Calculated properties

Compound	Symmetry	Method	Result
ScRu₂	#227	DFT-r2SCAN	E_f -0.4 eV per atom
TaPt₄Zn₃	#123	DFT-r2SCAN	plasma energy ħω_p 5.84 eV; Fermi velocity v_F (rms) 8.23 ×10⁵ m/s; interconnect figure of merit ρλ 12.4 ×10⁻¹⁶ Ω m²; minimum plasma frequency 5.70 eV; largest principal plasma frequency 6.10 eV; product of resistivity and electron mean free path along the most favourable axis 12.2 ×10⁻¹⁶ Ω m²